Computed values

HSE06 predicts that HgCd₃Se₂I₄ (Pm, no. 6) has a total magnetic moment of 0.00 μB/formula unit.
PBE predicts that Ce₂PTe (R3̄m, no. 166) has a magnetic moment per formula unit of 0.00 μB.
r²SCAN predicts that Zr₃B₄C (R3̄m, no. 166) has a magnetic moment per formula unit of 0.00 μB.
r2SCANh predicts that InAl₂P₃ (indium aluminum phosphide) (P3m1, no. 156) has a magnetic moment of 0.00 μB/formula unit.
r²SCAN predicts that the Ti-Rh compound Ti₃Rh₂ (P4/mmm, no. 123) has a net magnetic moment of 0.00 μB/formula unit.
r²SCAN predicts that TiTa₃B₂N₂ (Amm2, no. 38) has a total magnetization per formula unit of 0.00 Bohr magnetons.
r²SCAN predicts that YNi₄B (yttrium nickel boride) (Imma, no. 74) has a total magnetic moment per formula unit of 0.00 μB.
mBEEF predicts that the Y-Co-Ni-Sn compound Y₂CoNi₄Sn₃ (P4̄m2, no. 115) (remark: doubtful; another spin order may be lower) has a total spin moment of 2.91 μB/formula unit.
AM05 gives BaIrO₃ (barium iridate) (Pm3̄m, no. 221) a net magnetic moment of 0.00 μB/formula unit.
r²SCAN predicts that CeOs₃B₂ (cerium osmium boride) (P6/mmm, no. 191) has a total spin moment per formula unit of 0.00 μB.
r²SCAN predicts that spinel CuFeCr₄S₈ has a total spin moment of 7.0 μB/formula unit.
PBEsol gives the Fe-Pt-Co compound FePtCo₁₄ (Amm2, no. 38) (remark: another spin order may be lower) a total magnetic moment of 25.20 μB per formula unit.
r²SCAN predicts that the Gd-Mg-Au compound GdMgAu (P6̄2m, no. 189) (remark: the magnetic order is undecided) has a total spin moment of 7.82 μB/formula unit.
PBEsol predicts that TiGaO3 (R3c) (remark: another spin order may be lower) has a total spin moment of 0.99 μB per formula unit.
r2SCAN+rVV10 gives LiYZnAs₂ (lithium yttrium zinc arsenide) (P3m1, no. 156) a magnetic moment of 0.00 μB per formula unit.
PBE gives DyAuIn (P-62m) (remark: 4f moments left out) a magnetic moment per formula unit of 0.00 μB.
r²SCAN predicts that CaRh₆Ge₄ (calcium rhodium germanide) (P6̄m2, no. 187) has a magnetic moment per formula unit of 0.00 μB.
r²SCAN gives ScGaO₃ (scandium gallium oxide) (P6₃cm, no. 185) a total magnetization of 0.00 μB per formula unit.
HSE06 gives BiSb₃O₉ (P2₁/m, no. 11) a total spin moment of 0.00 μB per formula unit.
PBEsol predicts that ZrNb₂C₂ (zirconium niobium carbide) (R3̄m, no. 166) has a total magnetic moment of 0.00 μB per formula unit.
HSE06 gives Ti₅Ge₃ (titanium germanide) (P6₃/mcm, no. 193) a total spin moment per formula unit of 0.45 μB.
PBE predicts that NaSmSe₂ (sodium samarium selenide) (R3̄m, no. 166) (remark: 4f moments left out) has a total spin moment of 0.00 μB/formula unit.
r2SCAN+rVV10 gives Sr₂MnSbSe₅ (Cmc2₁, no. 36) a magnetic moment per formula unit of 4.04 μB.
r²SCAN predicts that TlCaReO₅ (thallium calcium rhenium oxide) (Cmcm, no. 63) has a net moment per formula unit of 0.00 μB.
r2SCAN+rVV10 predicts that Ti₂Ge (titanium germanide) (I4/mmm, no. 139) has a magnetic moment of 0.00 μB per formula unit.
HSE06 gives chalcopyrite BeSiAs2 (I-42d) a total magnetic moment of 0.00 μB per formula unit.
r2SCAN+rVV10 gives Cu₂MnSiTe₄ (I4̄2m, no. 121) a total magnetic moment of 0.00 μB/formula unit.
r²SCAN gives Pr₃ZnPO₄ (P3̄m1, no. 164) (remark: 4f moments left out) a magnetic moment of 0.00 μB per formula unit.
r2SCAN+D3 gives α-manganese molybdate (remark: D3 may have made this false; in its own antiferromagnetic order) a magnetic moment of 0.00 μB per formula unit.
r2SCAN+rVV10 predicts that ZnSiTe₃ (Pcca, no. 54) has a net moment of 0.00 μB/formula unit.
MS-B86bl predicts that PrOF (P4/nmm, no. 129) (remark: another spin order may be lower) has a total spin moment of 2.00 μB/formula unit.
r²SCAN gives Ta₂V₃B₄ (tantalum vanadium boride) (Immm, no. 71) a total magnetization of 0.00 μB per formula unit.